formula, space group, system, functional, remark, result
β-PbO, Pbcm, +0.5% biaxial strain in the (100) plane, r²SCAN+rVV10, -, frequency of the lowest Γ-point optical mode (negative values denote imaginary frequencies) 52.54 cm-1
monoclinic CdHg2TeSSe, "P21, no. 4", -, DFT-r2SCAN, -, frequency of the lowest Γ-point optical mode (negative values denote imaginary frequencies) 20.16 cm-1
Ga7P2Sb5, R3m, -, DFT-r2SCAN, "metallic, and in good metals electrons carry most of the heat; the lattice part leaves out scattering by electrons, so may be too high", frequency of the lowest Γ-point optical mode (negative values denote imaginary frequencies) 30.50 cm-1; Tr(κL)/3 at 300 K 17.19 W/(m·K); lattice thermal conductivity perpendicular to the c axis at 300 K 18.91 W/(m·K); κph ∥ c at 300 K 13.76 W/(m·K); Tr(κL)/3 at 300 K with zero isotopic mass variance 17.54 W/(m·K)
tetragonal PdIn2, "I4/mcm, no. 140", -, HSE12s, -, frequency of the lowest Γ-point optical mode (negative values denote imaginary frequencies) 77.56 cm-1
cubic Mo3P, "Pm-3n, no. 223", -, PET-MAD-S 1.6 (machine-learned potential), -, frequency of the lowest Γ-point optical mode (negative values denote imaginary frequencies) 60.14 cm-1
trigonal B2NP, "P3m1, no. 156", "(10-10) biaxial strain, ε = +3%", N12, -, frequency of the lowest Γ-point optical mode (negative values denote imaginary frequencies) 290.4 cm-1
rhombohedral Ca2MgAl3, "R-3m, no. 166", -, PET-MAD-S 1.6 (machine-learned potential), -, frequency of the lowest Γ-point optical mode (negative values denote imaginary frequencies) 150.1 cm-1
rhombohedral BaPdCdGa, "R3m, no. 160", +2% uniaxial strain parallel to [0001], DFT-HSE06, -, frequency of the lowest Γ-point optical mode (negative values denote imaginary frequencies) 57.38 cm-1
trigonal Sb2Al2N3P, "P3m1, no. 156", -, DFT-r2SCAN, -, frequency of the lowest Γ-point optical mode (negative values denote imaginary frequencies) -75.93 cm-1
cubic MgHfPd2, "Fm-3m, no. 225", +3% biaxial (111) strain at constant perpendicular cell length, DFT-r2SCAN, -, frequency of the lowest Γ-point optical mode (negative values denote imaginary frequencies) 75.61 cm-1
monoclinic Si4Ge3Sn, "Cm, no. 8", "(001) biaxial strain, ε = -3%", PET-OMAD-S (machine-learned potential), -, frequency of the lowest Γ-point optical mode (negative values denote imaginary frequencies) 19.46 cm-1
AgSeO3, P21/m, "+4.5% biaxial strain in the (001) plane, other dimensions held", DFT-PBEsol, -, frequency of the lowest Γ-point optical mode (negative values denote imaginary frequencies) -234.9 cm-1
tetragonal Cu3CS4, "I-42m, no. 121", -, PET-OMat-S (machine-learned potential), -, frequency of the lowest Γ-point optical mode (negative values denote imaginary frequencies) 87.77 cm-1
SOBr2, P21/m, -, HSE06+D3(BJ), -, frequency of the lowest Γ-point optical mode (negative values denote imaginary frequencies) 29.50 cm-1
cubic CrCo3, "Pm-3m, no. 221", -, DFT-r2SCAN, -, frequency of the lowest Γ-point optical mode (negative values denote imaginary frequencies) 188.5 cm-1
tetragonal NaK2F3, "I4/mmm, no. 139", -, DFT-r2SCAN, -, frequency of the lowest Γ-point optical mode (negative values denote imaginary frequencies) -41.94 cm-1; ⟨ε∞⟩ 1.910; direction-averaged n(0) 1.382; extraordinary minus ordinary refractive index -0.004
rhombohedral La2LuAlS6, "R3, no. 146", -, DFT-r2SCAN, -, frequency of the lowest Γ-point optical mode (negative values denote imaginary frequencies) 73.46 cm-1; ⟨ε∞⟩ 6.479; direction-averaged n(0) 2.546; extraordinary minus ordinary refractive index -0.063
Ga4Al2N4SbP, Cm, +1.5% biaxial strain in the (100) plane, DFT-r2SCAN, -, frequency of the lowest Γ-point optical mode (negative values denote imaginary frequencies) 97.27 cm-1
Ta2Mn4GeSi, P4/mmm, -, PET-OMat-S (machine-learned potential), -, frequency of the lowest Γ-point optical mode (negative values denote imaginary frequencies) 115.7 cm-1
tetragonal Cs2CaMgAs2, "P-4m2, no. 115", -, DFT-r2SCAN, -, frequency of the lowest Γ-point optical mode (negative values denote imaginary frequencies) 51.86 cm-1; Tr(κL)/3 at 300 K 1.164 W/(m·K); lattice thermal conductivity perpendicular to the c axis at 300 K 1.428 W/(m·K); κph ∥ c at 300 K 0.636 W/(m·K); Tr(κL)/3 at 300 K with zero isotopic mass variance 1.173 W/(m·K)
tetragonal V2Sn, "I4/mmm, no. 139", "(100) biaxial strain, ε = +2%", rev-vdW-DF2, -, frequency of the lowest Γ-point optical mode (negative values denote imaginary frequencies) 158.4 cm-1
MgPt2Sn, I4/mmm, -, MACE-MPA-0 (machine-learned potential), doubtful: it relaxed to a cell whose proportions differ from the given one's by over 8%, frequency of the lowest Γ-point optical mode (negative values denote imaginary frequencies) 53.13 cm-1
α-Sr2VO4, "I4/mmm, no. 139", +2.4% biaxial (100) strain at constant perpendicular cell length, DFT-r2SCAN, -, frequency of the lowest Γ-point optical mode (negative values denote imaginary frequencies) 113.6 cm-1
tetragonal Ti2AgCu, "P4mm, no. 99", -, EAM (force field), doubtful: it relaxed to a cell whose proportions differ from the given one's by over 8%, frequency of the lowest Γ-point optical mode (negative values denote imaginary frequencies) 128.7 cm-1
Ni3N, P-6m2, -, DFT-PBEsol, -, frequency of the lowest Γ-point optical mode (negative values denote imaginary frequencies) 107.7 cm-1
LiYAuIn, F-43m, -, PET-OMat-S (machine-learned potential), -, frequency of the lowest Γ-point optical mode (negative values denote imaginary frequencies) 109.6 cm-1; Tr(κL)/3 at 300 K 2.601 W/(m·K); Tr(κL)/3 at 300 K with zero isotopic mass variance 2.622 W/(m·K)
tetragonal Sr4GeSe5, "I4, no. 79", same cell size and shape as Ca4GeSe5, DFT-PBEsol, -, frequency of the lowest Γ-point optical mode (negative values denote imaginary frequencies) 59.89 cm-1
Ti3ZnC2, P63/mmc, -, PET-MAD-S 1.6 (machine-learned potential), -, frequency of the lowest Γ-point optical mode (negative values denote imaginary frequencies) 58.23 cm-1
monoclinic In3GaN2Sb2, "C2/m, no. 12", -, PET-OMat-S (machine-learned potential), -, frequency of the lowest Γ-point optical mode (negative values denote imaginary frequencies) -103.7 cm-1
Ge9C, R3m, -, SevenNet-l3i5 (machine-learned potential), -, frequency of the lowest Γ-point optical mode (negative values denote imaginary frequencies) 40.00 cm-1
brookite (TiO2), -, +6.75% [100]/[001] shear strain, GFN1-xTB (tight binding), -, frequency of the lowest Γ-point optical mode (negative values denote imaginary frequencies) 84.95 cm-1
tetragonal AuAg4, "I4/m, no. 87", -, DFT-PBEsol, -, frequency of the lowest Γ-point optical mode (negative values denote imaginary frequencies) 92.97 cm-1